DFT results

Formula	Symmetry	System	Theory	Remark	Result	measured
As1 Hg2 K12 Te5	#166	-	r2SCAN+rVV10	-	volume 40.3 Å³/atom	-
Co3 Pt1 Sc4	#166	-	r²SCAN	metallic, and in good metals electrons carry most of the heat	bulk/shear modulus ratio 1.71; longitudinal wave speed c$_{L}$ 5.33 km/s; S-wave velocity V$_{S}$ 3.05 km/s; Debye-averaged speed of sound 3.39 km/s; Θ$_{D}$ 400 K; κ$_{L}$,min 1.0 W/(m·K)	-
B1 F5 Pd1	#85	-	r²SCAN	-	stiffness coefficient c$_{16}$ -7.2 GPa	-
Sc3Zn3N	Fd-3m	-	r²SCAN	-	magnitude of e²qQ/h at the N site 0.258 MHz; highest N NQR frequency 0.193 MHz	-
TaNbAs4	Cm	+3% uniaxial strain along [001]	r²SCAN	-	volume 18.5 Å³/atom	-
indium monoselenide (0001) (P6$_{3}$/mmc)/zinc diphosphide (001)	-	-	r2SCAN+rVV10	-	work per unit area to separate the interface into two free surfaces 0.27 J m⁻²; shortest film–substrate distance 2.90 Å; interface dipole (ID) -0.22 eV	-
Ni1 O6 Sr2 Ta1	#87	-	r²SCAN	the magnetic order is undecided	largest local moment 0.92 Bohr magnetons; volume magnetization μ$_{0M}$ 0.10 T; E(lowest non-FM order) − E(FM) 0.0 meV per magnetic atom	-
low-cristobalite AlPO$_{4}$	#20	-	HSE06+BSE	-	binding energy E$_{bind}$ of the lowest momentum-direct exciton 1.330 eV; n at 589 nm including e–h interaction 1.539	AlPO4 (berlinite, hexagonal, P3121): refractive index = 1.529 (at 589 nm)
InSn5	P-1	-	r²SCAN	-	reflectance at 450 nm 88 %; reflectance at 550 nm 86 %; reflectance at 633 nm 83 %; reflectance at 650 nm 82 %	-
Os1 Si3 Th1	#107	-	MS-PBEl	-	DOS near E$_{F}$ (about ±0.2 eV) 0.355 states/eV per atom	-
Si$_{0.61}$B$_{0.33}$H$_{0.06}$ glass (mass density 2.066 g cm⁻³)	-	-	r2SCAN+rVV10	a learned potential made the glass	amorphous limit of thermal conductivity (Cahill–Pohl) at 300 K 1.2 W/(m·K); high-temperature minimum thermal conductivity (Cahill model) 1.5 W/(m·K); longitudinal sound velocity 7.68 km/s; shear wave velocity 4.72 km/s	-
wurtz-stannite Ag$_{2}$CdSiS$_{4}$	-	-	r²SCAN	-	crystallographic density D$_{x}$ 4.52 g/cm^3; decomposition energy (negative if stable) -13 meV per atom; cohesive energy per atom 3.49 eV per atom	-
Ag1 Fe1 O4 Se1	#14	-	r2SCAN+U+rVV10	-	crystallographic density D$_{x}$ 5.75 g/cm^3	-
Ca2TaWN5	Cmc21	-	r²SCAN	-	energy spacing of the two uppermost valence bands 0.15 eV	-
C$_{13}$H$_{16}$ClN$_{3}$O$_{2}$S	#2	-	r2SCAN+rVV10 shifted to the HSE06 gap	-	long-wavelength refractive index 1.78; high-frequency relative permittivity 3.17; n(589 nm) 1.83; long-wavelength refractive-index anisotropy 0.205; Δn at 589 nm 0.244; Abbe number 22	-
Lu1 O4 P1	#125	-	HSE	-	lowest optical phonon frequency at Γ (imaginary shown as negative) 100.2 1/cm	-
P2 Pr1 S7 Tl1	#14	-	r2SCAN+rVV10	-	b-axis hole effective mass 1.1 m_0; m*$_{h}$ (12° off [10$\bar{1}$]) 1.4 m_0; m*$_{h}$ (16° off [101]) 2.5 m_0	-
Ba1 Ca3 Mg4	#123	-	r²SCAN	-	minimum Ca–Mg interatomic distance 3.44 Å; minimum Ba–Mg interatomic distance 3.63 Å	-
O4 Pu1 Th1	#166	-	r2SCAN+U	-	local magnetic moment on Pu 3.68 Bohr magnetons	-
Ag1 Bi2 Y1	#129	-	r2SCAN+rVV10	-	wavelength of the dip in reflectivity 530 nm; reflectivity at the bottom of the spectral dip 52 %	-
Sr2Cu2NpSe5	C2/m	-	HSE	-	computed band gap 1.29 eV	-
Al2 Pd2 Y1	#129	-	r²SCAN	-	mean Bader basin volume V$_{Bader}$ of Y 16.1 Å3; mean Bader basin volume V$_{Bader}$ of Pd 28.7 Å3; mean Bader basin volume V$_{Bader}$ of Al 9.2 Å3	-
O9 P2 Ti2	#12	-	r²SCAN	-	stiffness coefficient c$_{46}$ -1.4 GPa	-
Si4GeSn3	Cm	-3% uniaxial strain along [100]	r²SCAN	-	E$_{strained}$ − E$_{unstrained}$ 8.666 meV per atom; stress along the uniaxial loading direction (positive for tension) -3.665 GPa	-
Bi6 O19 Sr4	#197	-	r²SCAN	-	number of 6s electrons per bismuth atom in filled states 1.0; Bi 6s-band center vs. VBM (occupied states) -9.12 eV; number of 6p electrons per bismuth atom in filled states 1.1; Bi 6p-band center vs. VBM (occupied states) -4.27 eV; number of 2p electrons per oxygen atom in filled states 5.0; O 2p-band center vs. VBM (occupied states) -2.21 eV	-
Sc10Ge4N3	I4/mmm	-	r²SCAN	-	number of 3d electrons per scandium atom in filled states 1.8; scandium 3d band centre (filled states only, Fermi level at zero) -2.70 eV; number of 4s electrons per germanium atom in filled states 1.4; germanium 4s band centre (filled states only, Fermi level at zero) -9.09 eV; number of 4p electrons per germanium atom in filled states 3.5; germanium 4p band centre (filled states only, Fermi level at zero) -2.81 eV	-
C1 Rh1 Ti2	#166	(11$\bar{2}$0) surface plane, slab thickness = 8.9 Å	HSE	doubtful: it includes the strain energy of another functional's geometry	surface energy 2.47 J m⁻²	-
hexagonal NbSi$_{2}$	-	-	r²SCAN	-	reflectance at 450 nm 53 %; reflectance at 550 nm 52 %; reflectance at 633 nm 48 %; reflectance at 650 nm 47 %	-
o-MgB$_{12}$C$_{2}$	-	-	r²SCAN	-	crystallographic density D$_{x}$ 2.72 g/cm^3; decomposition energy (negative if stable) -37 meV per atom; cohesive energy per atom 6.28 eV per atom	-
As4 O7 Te1	#2	-	r2SCAN+D3(BJ)	-	electron effective mass m* 1.63 m_0	-
Al1 Hg3 La1	#107	under biaxial strain of +1% in the (001) plane	HSEsol	-	DOS near E$_{F}$ (about ±0.2 eV) 0.325 states/eV per atom	-
PrLuO$_{3}$ perovskite	-	-	r²SCAN	-	electron effective mass along [001] 1.2 m_0; conduction-band effective mass along a 1.9 m_0; electron effective mass along the b axis 3.1 m_0	-